DFT results

AlFeSr2O5 in Cmc2_1, #36
functional: r²SCAN+U
ΔE_f: -2.79 eV per atom

W0.75Pt0.25Se2 in P6_3/mmc, #194, random solid solution
functional: r²SCAN+rVV10
remark: The cell didn't keep the structure that is given, since its atoms lie 0.35 Å (rms) from their sites, so its values are those of a distorted form
ΔE_f: -0.42 eV per atom

Hg3K2FrSb2 in R-3m, #166
functional: DFT-r2SCAN
ΔE_f: -0.21 eV per atom

C26H16N8O4 in P-1, #2
functional: r²SCAN+rVV10
ΔE_f: -0.12 eV per atom

InGaAl3Sb5 in R3m
functional: DFT-r2SCAN
ΔE_f: -0.24 eV per atom

SnVRh2 in I4/mmm, #139
functional: BLYP
ΔE_f: -0.28 eV per atom

Sr2Ag4Sb3As in P-4m2
functional: r²SCAN+rVV10
ΔE_f: -0.48 eV per atom

VNbO5 in Pnma, #62
functional: r²SCAN+U
ΔE_f: -2.66 eV per atom

Sn2GaZr5 in I4/mcm, #140
functional: DFT-HSE06
remark: doubtful: it includes the strain energy of another functional's geometry
ΔE_f: -0.66 eV per atom

U3Si2Ge2 in I4/mmm, #139
functional: MACE-MPA-0 (machine-learned potential)
ΔE_f: -0.10 eV per atom

Ge0.625Zn0.375Se in Pnma, #62, random solid solution
functional: r²SCAN+rVV10
remark: The cell didn't keep the structure that is given, since its atoms moved up to 1.7 Å from their sites and it was strained by 10%, so its values are those of a distorted form; The semilocal gap was 0.05 eV narrower at other k-points than at the end members' valleys, so the gap is too wide by about that
ΔE_f: -0.31 eV per atom

NpBaLiSe3 in Cmcm, #63
functional: r²SCAN+rVV10
ΔE_f: -1.96 eV per atom